Calculated properties

rhombohedral AlSi₃C₃N (R3m, #160)
functional: r²SCAN
unit cell volume (hexagonal axes, Z = 3): 248.9 Å³

rhombohedral In₂NP (R3m, #160)
functional: r2SCAN-L
unit cell volume (hexagonal axes): 492.3 Å³
number of formula units Z: 6

CoPdB2 (P21/c)
functional: GGA-PBEsol
unit cell volume (Z = 4): 142.2 Å³

rhombohedral Zn₂SSe (R3̄m, #166)
functional: PET-MAD-S 1.6 (machine-learned potential)
unit cell volume (hexagonal axes): 209.4 Å³
number of formula units Z: 3

cubic SrClI (F4̄3m, #216)
functional: GGA-PBE
unit cell volume: 442.5 Å³
number of formula units Z: 4

triclinic Al₆Ga₁₂Rh (P1̄, #2)
functional: r²SCAN
unit cell volume: 336.7 Å³
number of formula units Z: 1

BaPd3Sb (Imma)
functional: r²SCAN
unit cell volume: 481.0 Å³
number of formula units Z: 4

trigonal Al₂GaP₃ (P3m1, #156)
functional: GGA-PBE
unit cell volume: 125.2 Å³
number of formula units Z: 1
volume per atom: 20.87 Å³

orthorhombic HfSi₂GeO₈ (Cmm2, #35)
functional: r2SCAN-L
unit cell volume: 224.8 Å³
number of atoms in the cell: 24
volume per atom: 9.365 Å³

tetragonal CdPrSb₂ (P4/nmm, #129)
functional: r2SCAN+rVV10
unit cell volume (8 atoms): 217.8 Å³

orthorhombic Cu₃Ba₂S₅ (Cmmm, #65)
functional: r²SCAN
unit cell volume: 479.7 Å³
number of formula units Z: 2

monoclinic ZnMnTe₃O₈ (C2, #5)
functional: PBE+U
unit cell volume (52 atoms): 833.0 Å³